[r²SCAN+rVV10] TaNbSb2 (No. 12): density = 9.96 g/cm³, formation energy ΔEcp relative to the most competing phases = 89 meV atom⁻¹, cohesive energy Ec = 5.39 eV/atom, N(EF) = 0.47 per eV per atom